Simulation summary

orthorhombic Pb3Ti2O7 (Imm2, No. 44) | r2SCAN | unit-cell volume 350.4 Å³ | number of formula units Z 2
orthorhombic Al3Ga2NP4 (Imm2, No. 44) | PET-MAD-S 1.6 (machine-learned potential) | unit-cell volume (20 atoms) 362.8 Å³ | volume per atom 18.14 Å³
orthorhombic WNi3 (Pmmn, No. 59) | r2SCAN | unit-cell volume 92.56 Å³ | number of atoms in the cell 8
trigonal In2GaAlO4 (P-31m, No. 162) | MACE-MPA-0 (machine-learned potential) | unit-cell volume 310.3 Å³ | number of formula units Z 3
trigonal Pt2Al3 (P-3m1, No. 164) | HSE06 | unit-cell volume (Z = 1) 79.43 Å³
trigonal Al2NP (P3m1, No. 156) | optB88-vdW | unit-cell volume (4 atoms) 61.05 Å³ | volume per atom 15.26 Å³
CuAu-ordered GaAlN2 (P-4m2, No. 115) | TPSS | unit-cell volume 44.25 Å³ | number of formula units Z 1
orthorhombic Er2Ni2Ga (Immm, No. 71) | r2SCAN | unit-cell volume (10 atoms) 176.7 Å³